DFT results

With r²SCAN+rVV10 with HSE06 band edges, we obtain for tetragonal BaTe2(100) with a hexagonal LiO(10-10) overlayer a valence band offset E_v(LiO) − E_v(BaTe2) of -0.28 eV and a conduction band offset E_c(LiO) − E_c(BaTe2) of 3.00 eV.
With r²SCAN+rVV10, we obtain for SiSeS (Cmmm) (temperature: 300 K) a cubic anharmonic force as a percentage of the harmonic force at classical thermal displacements of 16, a four-phonon scattering as a percentage of all scattering of heat-carrying phonons of 21 and a percentage contribution of tunneling to thermal conductivity of 1.
With SOGGA, we obtain for Hf3TaAs (Pm-3m) a lowest q = 0 optical phonon frequency ν_opt (minus sign if imaginary) of -73.48 cm⁻¹.
With DFT (r2SCAN), we obtain for TaVSi2Sb2 (P4mm) a lowest q = 0 optical phonon frequency ν_opt (minus sign if imaginary) of 111.6 cm⁻¹.
With r²SCAN+rVV10, we obtain for the orthorhombic ZrGeTe4(010)/stannite Ag2ZnSnS4(001) interface a work per unit area to separate the interface into two free surfaces of 0.310 J m-2, a closest atomic contact across the interface of 2.87 Å and an interfacial dipole energy of -0.333 eV.
With r²SCAN+rVV10 shifted to the HSE06 gap, we obtain for C17H15BrO2 (P21) a static index of refraction (electronic only) of 1.94, an ion-clamped dielectric constant of 3.75, a real part of the complex refractive index at 589 nm of 2.12, a static electronic birefringence of 0.634, a birefringence (λ = 589 nm) of 0.989 and a photon energy at which the direct absorption coefficient reaches 1 μm⁻¹ of 2.75 eV.
With HSE06+D3, we obtain for α-ZnMoO4 (remark: D3 may have made this false) a low-frequency dielectric constant of 8.3. Measurements on it find a static permittivity of 8.67 (ceramic, microwave frequency).
With a dielectric-dependent hybrid + SOC, we obtain for the junction between AgTaO3 and BaSn0.25Ge0.75O3 grown on BaSn0.25Ge0.75O3(001) (remark: this method failed a lab check: barrier for electrons) a conduction band offset E_c(BaSn0.25Ge0.75O3) − E_c(AgTaO3) of -2.129 eV.
Calculations on EuOsIrSi2 (I-4m2) with DFT (r2SCAN) yield a europium site moment of 6.67 Bohr magnetons and an osmium site moment of -0.04 Bohr magnetons.
Calculations on Ti2Ta2Nb5 (P-1) with DFT (r2SCAN) yield a Fermi-level DOS projected onto Ti 3d orbitals (per eV per Ti atom) of 1.66, a Fermi-level DOS projected onto Ta 5d orbitals (per eV per Ta atom) of 1.08 and a Fermi-level DOS projected onto Nb 4d orbitals (per eV per Nb atom) of 1.11.
With r²SCAN+U, we obtain for Ba2TiVO6 (I4/mmm) an EFG tensor eigenvalue V_zz for Ba of -2.48 ×10²¹ V/m², a barium electric field gradient (EFG) asymmetry parameter of 0.00, an absolute value of the nuclear quadrupole coupling constant of barium of 14.1 MHz, a highest Ba NQR frequency of 7.07 MHz, an EFG tensor eigenvalue V_zz for Ti of 5.51 ×10²¹ V/m² and a titanium electric field gradient (EFG) asymmetry parameter of 0.00.
Calculations on Ni2GaSe2S (Cc) with DFT (r2SCAN) yield a Se 4p-band center vs. E_F (occupied states) of -4.23 eV, a sulfur 3p occupation number per atom of 4.8 and a S 3p-band center vs. E_F (occupied states) of -4.83 eV.
Calculations on free holes in Ca5Sb3F (I4/mcm) with r²SCAN + SOC (remark: The undoped crystal's own electrons and holes change the coefficient by 10 μV/K or more up to 10¹⁹ per cm³ at 900 K, and the second set's often at heavier doping and lower temperature too. Those values hang on the gap, and on giving electrons and holes the same relaxation time. r2SCAN usually makes a gap too narrow. HSE06 gives these bands a gap of 0.81 eV) yield an absolute Seebeck coefficient S(T = 600 K) at doping level N = 1e+18 cm⁻³ of 452 μV/K, an absolute Seebeck coefficient S(T = 600 K) at doping level N = 1e+19 cm⁻³ of 268 μV/K, an absolute Seebeck coefficient S(T = 600 K) at doping level N = 1e+20 cm⁻³ of 120 μV/K and an absolute Seebeck coefficient S(T = 600 K) at doping level N = 1e+21 cm⁻³ of 49 μV/K.
With r²SCAN+rVV10, we obtain for K3Na2In4I9 (Immm) a volume of 37.9 Å3/atom.
Calculations on Ti4VRh3 (I4/mmm) with DFT (r2SCAN) yield an absolute value of the nuclear quadrupole coupling constant of vanadium of 1.47 MHz and a highest V NQR frequency of 0.314 MHz.
Calculations on ScPdCuSn (F-43m) with DFT (r2SCAN) yield a K_0 of 124 GPa.